Calculations on HgCdCl2 in R-3m with r²SCAN+rVV10 shifted to the HSE06 gap yield a refractive index at 589 nm (across c) of 2.29 and a refractive index at 589 nm (along c) of 1.95.
Calculations on CoBr2·2H2O in C2/m with r²SCAN+U+rVV10 shifted to the HSE06 gap yield a refractive index at 589 nm (along b) of 1.74, a refractive index at 589 nm (at 37° from a) of 1.81 and a refractive index at 589 nm (at 45° from c) of 1.85.
Calculations on La2AsN in P2/c with r²SCAN+rVV10 shifted to the HSE06 gap yield a refractive index at 589 nm (nearly perpendicular to the ab plane) of 3.13, a refractive index at 589 nm (along b) of 3.51 and a refractive index at 589 nm (at 6° from a) of 3.68.
Calculations on Cs2BaPu2O7 in I4/mmm with r²SCAN shifted to the HSE06 gap yield a refractive index at 589 nm (across c) of 2.11 and a refractive index at 589 nm (along c) of 2.15.
With r²SCAN shifted to the HSE06 gap, we obtain for Rb2Zn2OS2 in C2/m a refractive index at 589 nm (at 43° from a) of 2.01, a refractive index at 589 nm (at 11° from c) of 2.05 and a refractive index at 589 nm (along b) of 2.13.
With r²SCAN shifted to the HSE06 gap + spin-orbit coupling, we obtain for KAuZrTe3 in P2_1/m a refractive index at 589 nm (at 6° from a) of 3.29, a refractive index at 589 nm (along b) of 3.42 and a refractive index at 589 nm (nearly perpendicular to the ab plane) of 3.97.
Calculations on SrZrN2 in P4/nmm with r²SCAN shifted to the HSE06 gap yield a refractive index at 589 nm (across c) of 2.61 and a refractive index at 589 nm (along c) of 2.68.
With r²SCAN+rVV10 shifted to the HSE06 gap, we obtain for Cs3Bi2PuTe6 in C2/m a refractive index at 589 nm (perpendicular to the ab plane) of 2.74, a refractive index at 589 nm (along a) of 3.08 and a refractive index at 589 nm (along b) of 3.08.
Calculations on Bi2ZnSe4 in C2/m with r²SCAN+rVV10 shifted to the HSE06 gap yield a refractive index at 589 nm (at 3° from c) of 4.50, a refractive index at 589 nm (nearly perpendicular to the bc plane) of 4.88 and a refractive index at 589 nm (along b) of 5.29.
With r²SCAN shifted to the HSE06 gap, we obtain for AcMoO4Br in C2/m a refractive index at 589 nm (along b) of 1.88, a refractive index at 589 nm (perpendicular to the ab plane) of 1.99 and a refractive index at 589 nm (along a) of 2.01.
With r²SCAN shifted to the HSE06 gap, we obtain for RbF4 in P1 a refractive index at 589 nm (at 40° from c) of 1.33, a refractive index at 589 nm (at 50° from c) of 1.68 and a refractive index at 589 nm (at 47° from b) of 2.38.
With r²SCAN+U shifted to the HSE06 gap, we obtain for NaLaCoWO6 in P21 a refractive index at 589 nm (nearly perpendicular to the ab plane) of 2.18, a refractive index at 589 nm (along b) of 2.24 and a refractive index at 589 nm (at 9° from a) of 2.24.
With r²SCAN+rVV10 shifted to the HSE06 gap, we obtain for K2AcPuSe4 in P2/m a refractive index at 589 nm (nearly perpendicular to the ab plane) of 2.12, a refractive index at 589 nm (at 3° from a) of 2.28 and a refractive index at 589 nm (along b) of 2.32.
Calculations on Mg14NiCoO16 in Pmmm with r²SCAN+U shifted to the HSE06 gap yield a refractive index at 589 nm (along a) of 1.77, a refractive index at 589 nm (along b) of 1.77 and a refractive index at 589 nm (along c) of 1.75.
With r²SCAN shifted to the HSE06 gap, we obtain for BaSn(AsO4)2 in C2/m a refractive index at 589 nm (nearly perpendicular to the bc plane) of 1.73, a refractive index at 589 nm (along b) of 1.73 and a refractive index at 589 nm (at 4° from c) of 1.79.
With r²SCAN shifted to the HSE06 gap, we obtain for BaMnS3 in Pnma a refractive index at 589 nm (along a) of 3.90, a refractive index at 589 nm (along b) of 3.28 and a refractive index at 589 nm (along c) of 3.15.